DFT results

Within Boltzmann equation in PET-MAD, on a structure that the potential relaxed and DFT didn't, LaSr2SbO6 (P21/c) (temperature: 300) is found to have a MLIP-BTE ⟨κ_lat⟩ at 300 K of 2.05 W/m-K, a κ_L along the highest-κ_L direction (BTE, MLIP, 300 K) of 2.33 W/m-K, a smallest principal value of the MLIP-based BTE lattice thermal conductivity tensor at 300 K of 1.79 W/m-K, a max-to-min anisotropy ratio of the phonon thermal conductivity at 300 K from BTE calculations with a machine-learned force field of 1.30, a Tr(κ_L)/3 of the isotope-pure crystal at 300 K from the phonon Boltzmann equation with an ML interatomic potential of 2.05 W/m-K and a mean frequency-normalised phonon linewidth at 300 K from MLIP-based Boltzmann transport of 3.4 %.
zinc-blende cobalt(II) oxide was studied in r2SCAN+U, where its largest atomic magnetic moment equals 2.44 Bohr magnetons, its magnetization equals 0.00 T and its energy change from FM to the most stable non-FM ordering equals -90 meV per magnetic atom. Experimentally, CoO (rock salt, Fm-3m) has an ordered moment of 3.8 μB (for Co).
Within DFT (r2SCAN), Mn2NbScSi2 (P-62m) is found to have an E_f of -0.6 eV atom⁻¹.
Li4Zn5Si3 (P-6m2) (wavelength: 633, thickness: 10) was studied in PBEsol, from the optical spectrum, where its Drude plasma frequency equals 5.50 eV.